Within r2SCAN, Zn4SO3 in P-43m is found to have a mean κ_lat of the monoisotopic crystal at T = 300 K of 21.67 W m-1 K-1. Na2MnSe2 in Ibam was studied in r2SCAN+rVV10, where its c-axis hole effective mass equals 2.1 m0, its hole effective mass along b equals 4.0 m0 and its effective mass of holes in the a direction equals 10 m0. Within N12, Ti2TaMo5 in P4_2/mmc is found to have a DOS within ~0.4 eV of EF of 1.067 states/eV per atom. Conduction-band electrons in LaTiNbO6 in C2 was studied in r2SCAN+SOC (remark: The electrons are so heavy that they may hop rather than move in bands, which the calculation assumes), where its Seebeck coefficient (1e+18 cm⁻³ doping, 600 K) equals -805 uV/K, its Seebeck coefficient (1e+19 cm⁻³ doping, 600 K) equals -607 uV/K, its Seebeck coefficient (1e+20 cm⁻³ doping, 600 K) equals -409 uV/K and its Seebeck coefficient (1e+21 cm⁻³ doping, 600 K) equals -214 uV/K.